Computed values

Crystal  Space group  System  Method  Remark  Result
chromium thiophosphate  C2/m  -  r²SCAN+rVV10  -  electron effective mass along b 0.69 m₀; electron effective mass along a 1.0 m₀; me* (⊥ ab) 14 m₀
Gd₃Al₄AmO₁₂  Pm  -  r2SCAN meta-GGA  -  electron density-of-states effective mass 5.1 m₀; CB effective density of states at 300 K 2.9e+20 cm⁻³; CB1–CB2 separation within the CBM spin channel 1.98 eV; energy separation to the opposite-spin conduction band minimum 2.13 eV; effective hole mass 18 m₀; hole density-of-states effective mass 5.8 m₀
CaAgAlF6  P-31c  holes  HSE06+SOC  The holes are so heavy that they may hop rather than move in bands, which the calculation assumes  thermopower S with 1e+18 carriers/cm³ at 300 K 807 uV/K; thermopower S with 1e+19 carriers/cm³ at 300 K 608 uV/K; thermopower S with 1e+20 carriers/cm³ at 300 K 410 uV/K; thermopower S with 1e+21 carriers/cm³ at 300 K 211 uV/K
Cu2MnSiS4  I-42m  -  HSE06 hybrid DFT  -  total magnetic moment per atom 0.62 μ_B/atom